{"compound": "SrAu2O4", "space_group": "I4_1/a", "system": "hole carriers", "method": "r²SCAN with spin–orbit coupling", "highest power factor over relaxation time (300 K) [×10¹⁰ W/(m K² s)]": 11, "highest power factor over relaxation time (600 K) [×10¹⁰ W/(m K² s)]": 20, "highest power factor over relaxation time (900 K) [×10¹⁰ W/(m K² s)]": 24}
{"compound": "Na2SeO4", "space_group": "Fddd", "system": "hole carriers", "method": "r²SCAN with spin–orbit coupling", "remark": "The holes are so heavy that they may hop rather than move in bands, which the calculation assumes", "highest power factor over relaxation time (300 K) [×10¹⁰ W/(m K² s)]": 14, "highest power factor over relaxation time (600 K) [×10¹⁰ W/(m K² s)]": 16, "highest power factor over relaxation time (900 K) [×10¹⁰ W/(m K² s)]": 16}
{"compound": "Zn2SnGeAs4", "space_group": "I-4", "system": "hole carriers", "method": "r²SCAN with spin–orbit coupling", "remark": "The undoped crystal's own electrons and holes change the coefficient by 10 μV/K or more up to 10¹⁸ per cm³ at 600 K and up to 10¹⁹ at 900 K, and the second set's often at heavier doping and lower temperature too. Those values, of which some even have their sign reversed, hang on the gap, and on giving electrons and holes the same relaxation time. r2SCAN usually makes a gap too narrow. HSE06 gives these bands a gap of 0.82 eV", "highest power factor over relaxation time (with a coefficient of at least 100 microvolt per K, 300 K) [×10¹⁰ W/(m K² s)]": 6.4, "highest power factor over relaxation time (with a coefficient of at least 100 microvolt per K, 600 K) [×10¹⁰ W/(m K² s)]": 30}
{"compound": "Sr3GeS4", "space_group": "Pmn2_1", "system": "conduction electrons", "method": "HSE06 with spin–orbit coupling", "highest power factor over relaxation time (300 K) [×10¹⁰ W/(m K² s)]": 9.4, "highest power factor over relaxation time (600 K) [×10¹⁰ W/(m K² s)]": 27, "highest power factor over relaxation time (900 K) [×10¹⁰ W/(m K² s)]": 53}
{"compound": "In2SnTe", "space_group": "I-42d", "system": "hole carriers", "method": "r²SCAN with spin–orbit coupling", "remark": "The undoped crystal's own electrons and holes change the coefficient by 10 μV/K or more up to 10¹⁹ per cm³ at 300 K, up to 10¹⁹ at 600 K and up to 10²⁰ at 900 K, and the second set's often at heavier doping and lower temperature too. Those values, of which some even have their sign reversed, hang on the gap, and on giving electrons and holes the same relaxation time. r2SCAN usually makes a gap too narrow. HSE06 gives these bands a gap of 0.19 eV", "highest power factor over relaxation time (300 K) [×10¹⁰ W/(m K² s)]": 5.6, "highest power factor over relaxation time (600 K) [×10¹⁰ W/(m K² s)]": 19, "highest power factor over relaxation time (900 K) [×10¹⁰ W/(m K² s)]": 34}
{"compound": "Na2ZnSi2O6", "space_group": "Fdd2", "system": "electrons", "method": "HSE06 with spin–orbit coupling", "highest power factor over relaxation time (300 K) [×10¹⁰ W/(m K² s)]": 2.9, "highest power factor over relaxation time (600 K) [×10¹⁰ W/(m K² s)]": 8.0, "highest power factor over relaxation time (900 K) [×10¹⁰ W/(m K² s)]": 15}
{"compound": "MgAl2S4", "space_group": "R-3m", "system": "conduction electrons", "method": "r²SCAN with spin–orbit coupling", "highest power factor over relaxation time (with a coefficient of at least 100 microvolt per K, 300 K) [×10¹⁰ W/(m K² s)]": 26}
{"compound": "LaYZn2As2O2", "space_group": "P4mm", "system": "conduction electrons", "method": "HSE06 with spin–orbit coupling", "highest power factor over relaxation time (300 K) [×10¹⁰ W/(m K² s)]": 12, "highest power factor over relaxation time (600 K) [×10¹⁰ W/(m K² s)]": 37, "highest power factor over relaxation time (900 K) [×10¹⁰ W/(m K² s)]": 67}
{"compound": "Cu2HgSiSe4", "space_group": "Pmn21", "system": "electrons", "method": "r²SCAN with spin–orbit coupling", "remark": "The undoped crystal's own electrons and holes change the coefficient by 10 μV/K or more up to 10¹⁸ per cm³ at 600 K and up to 10¹⁹ at 900 K, and the second set's often at heavier doping and lower temperature too. Those values hang on the gap, and on giving electrons and holes the same relaxation time. r2SCAN usually makes a gap too narrow. HSE06 gives these bands a gap of 1.01 eV", "highest power factor over relaxation time (with a coefficient of at least 100 microvolt per K, 600 K) [×10¹⁰ W/(m K² s)]": 3.0, "highest power factor over relaxation time (with a coefficient of at least 100 microvolt per K, 900 K) [×10¹⁰ W/(m K² s)]": 7.8}
{"compound": "CdZn4Te4Se", "space_group": "Imm2", "system": "hole carriers", "method": "HSE06 with spin–orbit coupling", "highest power factor over relaxation time (300 K) [×10¹⁰ W/(m K² s)]": 5.7, "highest power factor over relaxation time (600 K) [×10¹⁰ W/(m K² s)]": 15, "highest power factor over relaxation time (900 K) [×10¹⁰ W/(m K² s)]": 26}
{"compound": "BiInSe2", "space_group": "C2/m", "system": "hole carriers", "method": "r²SCAN with spin–orbit coupling", "remark": "The undoped crystal's own electrons and holes change the coefficient by 10 μV/K or more up to 10²⁰ per cm³ at 300 K, up to 10²⁰ at 600 K and up to 10²⁰ at 900 K, and the second set's often at heavier doping and lower temperature too. Those values hang on the overlap, and on giving electrons and holes the same relaxation time. r2SCAN can close a real gap. HSE06 gives these bands no gap", "highest power factor over relaxation time (300 K) [×10¹⁰ W/(m K² s)]": 1.9, "highest power factor over relaxation time (600 K) [×10¹⁰ W/(m K² s)]": 4.9, "highest power factor over relaxation time (900 K) [×10¹⁰ W/(m K² s)]": 6.5}
{"compound": "BiSnBS4", "space_group": "P2_1", "system": "hole carriers", "method": "r²SCAN with spin–orbit coupling", "highest power factor over relaxation time (300 K) [×10¹⁰ W/(m K² s)]": 7.0, "highest power factor over relaxation time (600 K) [×10¹⁰ W/(m K² s)]": 14, "highest power factor over relaxation time (900 K) [×10¹⁰ W/(m K² s)]": 21}
{"compound": "Ca2Bi2O2Se3", "space_group": "C2/m", "system": "hole carriers", "method": "HSE06 with spin–orbit coupling", "highest power factor over relaxation time (with a coefficient of at least 100 microvolt per K, 300 K) [×10¹⁰ W/(m K² s)]": 3.6, "highest power factor over relaxation time (with a coefficient of at least 100 microvolt per K, 600 K) [×10¹⁰ W/(m K² s)]": 22}
{"compound": "Pb2(BO3)Br", "space_group": "P321", "system": "hole carriers", "method": "r²SCAN with spin–orbit coupling", "highest power factor over relaxation time (300 K) [×10¹⁰ W/(m K² s)]": 22, "highest power factor over relaxation time (600 K) [×10¹⁰ W/(m K² s)]": 42, "highest power factor over relaxation time (900 K) [×10¹⁰ W/(m K² s)]": 47}
{"compound": "BiCuOS", "space_group": "P4/nmm", "system": "conduction electrons", "method": "HSE06 with spin–orbit coupling", "highest power factor over relaxation time (with a coefficient of at least 100 microvolt per K, 300 K) [×10¹⁰ W/(m K² s)]": 2.3, "highest power factor over relaxation time (with a coefficient of at least 100 microvolt per K, 600 K) [×10¹⁰ W/(m K² s)]": 16, "highest power factor over relaxation time (with a coefficient of at least 100 microvolt per K, 900 K) [×10¹⁰ W/(m K² s)]": 47}
{"compound": "CdTe", "system": "conduction electrons", "method": "r²SCAN with spin–orbit coupling", "highest power factor over relaxation time (300 K) [×10¹⁰ W/(m K² s)]": 1.1, "highest power factor over relaxation time (600 K) [×10¹⁰ W/(m K² s)]": 3.1, "highest power factor over relaxation time (900 K) [×10¹⁰ W/(m K² s)]": 5.7}
{"compound": "Ca5Nb4O15", "space_group": "P-3m1", "system": "conduction electrons", "method": "HSE06 with spin–orbit coupling", "highest power factor over relaxation time (300 K) [×10¹⁰ W/(m K² s)]": 21, "highest power factor over relaxation time (600 K) [×10¹⁰ W/(m K² s)]": 44, "highest power factor over relaxation time (900 K) [×10¹⁰ W/(m K² s)]": 58}
{"compound": "NaNdSe2", "space_group": "R-3m", "system": "conduction electrons", "method": "r²SCAN with spin–orbit coupling", "highest power factor over relaxation time (300 K) [×10¹⁰ W/(m K² s)]": 12, "highest power factor over relaxation time (600 K) [×10¹⁰ W/(m K² s)]": 32, "highest power factor over relaxation time (900 K) [×10¹⁰ W/(m K² s)]": 58}
{"compound": "CuGa(SO4)2", "space_group": "C2/m", "system": "electrons", "method": "HSE06 with spin–orbit coupling", "highest power factor over relaxation time (with a coefficient of at least 100 microvolt per K, 900 K) [×10¹⁰ W/(m K² s)]": 17}
{"compound": "Ba2HfSnO6", "space_group": "Fm-3m", "system": "conduction electrons", "method": "HSE06 with spin–orbit coupling", "highest power factor over relaxation time (300 K) [×10¹⁰ W/(m K² s)]": 7.4, "highest power factor over relaxation time (600 K) [×10¹⁰ W/(m K² s)]": 24, "highest power factor over relaxation time (900 K) [×10¹⁰ W/(m K² s)]": 46}
{"compound": "CuScTe2", "space_group": "R3m", "system": "conduction electrons", "method": "r²SCAN with spin–orbit coupling", "remark": "The undoped crystal's own electrons and holes change the coefficient by 10 μV/K or more up to 10²⁰ per cm³ at 300 K, up to 10²⁰ at 600 K and up to 10²¹ at 900 K, and the second set's often at heavier doping and lower temperature too. Those values hang on the overlap, and on giving electrons and holes the same relaxation time. r2SCAN can close a real gap. HSE06 gives these bands a gap of 0.40 eV", "highest power factor over relaxation time (300 K) [×10¹⁰ W/(m K² s)]": 18, "highest power factor over relaxation time (600 K) [×10¹⁰ W/(m K² s)]": 46, "highest power factor over relaxation time (900 K) [×10¹⁰ W/(m K² s)]": 70}
{"compound": "SnTeSe4", "space_group": "C2/m", "system": "hole carriers", "method": "r²SCAN with spin–orbit coupling", "remark": "The undoped crystal's own electrons and holes change the coefficient by 10 μV/K or more up to 10¹⁸ per cm³ at 300 K, up to 10¹⁹ at 600 K and up to 10²⁰ at 900 K, and the second set's often at heavier doping and lower temperature too. Those values, of which some even have their sign reversed, hang on the gap, and on giving electrons and holes the same relaxation time. r2SCAN usually makes a gap too narrow. HSE06 gives these bands a gap of 0.47 eV", "highest power factor over relaxation time (with a coefficient of at least 100 microvolt per K, 300 K) [×10¹⁰ W/(m K² s)]": 13}
{"compound": "AlV3O9", "space_group": "C2/c", "system": "hole carriers", "method": "r²SCAN with spin–orbit coupling", "remark": "The holes are so heavy that they may hop rather than move in bands, which the calculation assumes", "highest power factor over relaxation time (300 K) [×10¹⁰ W/(m K² s)]": 9.3, "highest power factor over relaxation time (600 K) [×10¹⁰ W/(m K² s)]": 9.9, "highest power factor over relaxation time (900 K) [×10¹⁰ W/(m K² s)]": 11}
{"compound": "wurtzite BP", "system": "conduction electrons", "method": "r²SCAN with spin–orbit coupling", "highest power factor over relaxation time (with a coefficient of at least 100 microvolt per K, 300 K) [×10¹⁰ W/(m K² s)]": 7.1, "highest power factor over relaxation time (with a coefficient of at least 100 microvolt per K, 600 K) [×10¹⁰ W/(m K² s)]": 60}
{"compound": "YBr3", "space_group": "R-3", "system": "holes", "method": "r²SCAN with spin–orbit coupling", "highest power factor over relaxation time (300 K) [×10¹⁰ W/(m K² s)]": 5.5, "highest power factor over relaxation time (600 K) [×10¹⁰ W/(m K² s)]": 13, "highest power factor over relaxation time (900 K) [×10¹⁰ W/(m K² s)]": 16}
{"compound": "Hg2Cr2O8·H2O", "space_group": "C2/c", "system": "hole carriers", "method": "r²SCAN with spin–orbit coupling", "remark": "The holes are so heavy that they may hop rather than move in bands, which the calculation assumes", "highest power factor over relaxation time (300 K) [×10¹⁰ W/(m K² s)]": 8.5, "highest power factor over relaxation time (600 K) [×10¹⁰ W/(m K² s)]": 10, "highest power factor over relaxation time (900 K) [×10¹⁰ W/(m K² s)]": 9.7}
{"compound": "NaHg2O2I", "space_group": "P6_222", "system": "hole carriers", "method": "HSE06 with spin–orbit coupling", "highest power factor over relaxation time (300 K) [×10¹⁰ W/(m K² s)]": 17, "highest power factor over relaxation time (600 K) [×10¹⁰ W/(m K² s)]": 28, "highest power factor over relaxation time (900 K) [×10¹⁰ W/(m K² s)]": 39}
{"compound": "TlAgV2O6", "space_group": "C2/c", "system": "conduction electrons", "method": "r²SCAN with spin–orbit coupling", "remark": "The electrons are so heavy that they may hop rather than move in bands, which the calculation assumes", "highest power factor over relaxation time (300 K) [×10¹⁰ W/(m K² s)]": 7.9, "highest power factor over relaxation time (600 K) [×10¹⁰ W/(m K² s)]": 9.1, "highest power factor over relaxation time (900 K) [×10¹⁰ W/(m K² s)]": 9.6}
{"compound": "beta-ZrI2", "system": "conduction electrons", "method": "r²SCAN with spin–orbit coupling", "remark": "The undoped crystal's own electrons and holes change the coefficient by 10 μV/K or more up to 10¹⁸ per cm³ at 300 K, up to 10²⁰ at 600 K and up to 10²⁰ at 900 K, and the second set's often at heavier doping and lower temperature too. Those values hang on the gap, and on giving electrons and holes the same relaxation time. r2SCAN usually makes a gap too narrow. HSE06 gives these bands a gap of 0.65 eV", "highest power factor over relaxation time (300 K) [×10¹⁰ W/(m K² s)]": 20, "highest power factor over relaxation time (600 K) [×10¹⁰ W/(m K² s)]": 36, "highest power factor over relaxation time (900 K) [×10¹⁰ W/(m K² s)]": 42}
{"compound": "BaSrMgSi2O7", "space_group": "P2_1", "system": "hole carriers", "method": "HSE06 with spin–orbit coupling", "remark": "The holes are so heavy that they may hop rather than move in bands, which the calculation assumes", "highest power factor over relaxation time (300 K) [×10¹⁰ W/(m K² s)]": 12, "highest power factor over relaxation time (600 K) [×10¹⁰ W/(m K² s)]": 15, "highest power factor over relaxation time (900 K) [×10¹⁰ W/(m K² s)]": 15}
{"compound": "γ-SeO2", "space_group": "Pmc2_1", "system": "conduction electrons", "method": "r²SCAN with spin–orbit coupling", "highest power factor over relaxation time (300 K) [×10¹⁰ W/(m K² s)]": 9.5, "highest power factor over relaxation time (600 K) [×10¹⁰ W/(m K² s)]": 19, "highest power factor over relaxation time (900 K) [×10¹⁰ W/(m K² s)]": 25}
{"compound": "Hf2ZrPt4Sb4", "space_group": "I-42m", "system": "hole carriers", "method": "r²SCAN with spin–orbit coupling", "remark": "The undoped crystal's own electrons and holes change the coefficient by 10 μV/K or more up to 10¹⁸ per cm³ at 900 K, and the second set's often at heavier doping and lower temperature too. Those values hang on the gap, and on giving electrons and holes the same relaxation time. HSE06 gives these bands a gap of 1.33 eV", "highest power factor over relaxation time (300 K) [×10¹⁰ W/(m K² s)]": 13, "highest power factor over relaxation time (600 K) [×10¹⁰ W/(m K² s)]": 33, "highest power factor over relaxation time (900 K) [×10¹⁰ W/(m K² s)]": 46}